DFT results

Ag3MnCr8S16 (R3m) by r2SCAN → shear modulus 24.5 GPa, modulus of elasticity in tension 67.3 GPa, Poisson coefficient 0.37, crystal density 4.17 g cm⁻³, modulus of hydrostatic compression 87.5 GPa, elastic anisotropy index Aᵁ 0.30
Nb4Mn6ZnGa (No. 164) by r2SCAN → shear modulus 89 GPa, modulus of elasticity in tension 212 GPa